First-principles data

MgAgAs-type ScAuSn, thulium at the scandium position, in the growth that favours it most
functional: r2SCAN with HSE06 band edges
formation energy for EF in the middle of the band gap: 0.12 eV

chalcopyrite zinc tin arsenide
functional: r²SCAN
remark: without LO-TO splitting
highest phonon wavenumber at q = 0 (without LO–TO splitting): 236 cm^-1

Fm-3m BaF2(110) on I-42d AgGaS2(101)
functional: r2SCAN+rVV10 with HSE06 band edges
valence-band edge of the film above that of the substrate: -3.83 eV
conduction-band edge of the film above that of the substrate: 2.73 eV

Hf₄NbC₅ (R3̄m, rhombohedral)
functional: r²SCAN
electronic density of states at the Fermi level N(EF): 0.21 per eV per atom